Computed values

r2SCAN predicts that V2AuGe (C2/c) has a unit cell volume (Z = 8) of 512.3 Å³.

PBE predicts that L12 TaRh<sub>3</sub> (Pm-3m) has a cell volume V of 58.94 Å³, a number of formula units Z of 1 and a volume per atom of 14.74 Å³.

HSE06 predicts that Ga<sub>4</sub>SbAsBi<sub>2</sub> (I-4) has a unit-cell volume of 459.6 Å³ and a number of atoms in the cell of 16.

PBEsol predicts that PdNiCuSb (Pmmm) has a volume of the unit cell of 56.66 Å³ and a number of formula units Z of 1.

r2SCAN gives Cu<sub>2</sub>VAlO<sub>4</sub> (P-3m1) a cell volume (Z = 1) of 83.24 Å³.

PBEsol gives rhombohedral Sb (R-3m) a cell volume V (hexagonal axes, 6 atoms) of 180.0 Å³.

HSE06 gives ThSeF<sub>2</sub> (Pmmn) a conventional cell volume (8 atoms) of 138.2 Å³.

MACE-MPA-0+D3(BJ) (machine-learned potential) predicts that C<sub>18</sub>H<sub>12</sub>N<sub>2</sub>S<sub>2</sub> (C2) has a unit cell volume (Z = 2) of 731.7 Å³.

r2SCAN predicts that Sr<sub>2</sub>Cu<sub>4</sub>Ga<sub>3</sub>Ge (P-4m2) has a volume of the conventional unit cell (Z = 1) of 187.1 Å³ and a volume per atom of 18.71 Å³.

PBEsol predicts that Ag<sub>3</sub>PS<sub>4</sub> (I-42m) has a conventional cell volume of 332.9 Å³, a number of atoms in the cell of 16 and a volume per atom of 20.80 Å³.

r2SCAN predicts that HfZrTi2Ge8 (Pmm2) has a conventional cell volume of 204.6 Å³ and a number of atoms in the cell of 12.

PBEsol predicts that BSb3N (P321) has a cell volume of 1343 Å³ and a number of atoms in the cell of 60.

r2SCAN predicts that LaTa<sub>2</sub>O<sub>6</sub> (C2/m) has a conventional cell volume (Z = 2) of 256.0 Å³.

r2SCAN gives CaCu2SnSe4 (I-4) a cell volume V of 413.9 Å³ and a number of formula units Z of 2.

MACE-MPA-0+D3(BJ) (machine-learned potential) gives tetragonal BiOCl a unit-cell volume of 111.5 Å³ and a number of atoms in the cell of 6.

r2SCAN+U gives Ti<sub>7</sub>Tc<sub>3</sub>O<sub>20</sub> (I4<sub>1</sub>md) a cell volume (Z = 4) of 1278 Å³.